Simulation summary

Compound, Symmetry, Method, Result
Hf6ZnIn5, Cmmm, r²SCAN, avg. Bader vol. (Hf) 18.3 Å3; avg. Bader vol. (Zn) 19.1 Å3; avg. Bader vol. (In) 24.1 Å3
hexagonal ScMgCCl, P63mc, r²SCAN, shear modulus μ 40 GPa; modulus of elasticity in tension 103 GPa
FrNa2PS4, I-42m, r2SCAN+rVV10, electron effective mass in the ab plane 0.99 mₑ; conduction-band effective mass along c 0.56 mₑ
orthorhombic ordered AgSn0.5Si0.5Te2, Fmm2, r2SCAN+rVV10, high-frequency edge of the phonon DOS 375 cm^-1; highest zone-centre LO frequency 363 cm^-1; average phonon frequency 119 cm^-1; ΘD from the first moment of the phonon DOS 227 K; largest phonon DOS gap 157 cm^-1; ZPVE 22.0 meV atom⁻¹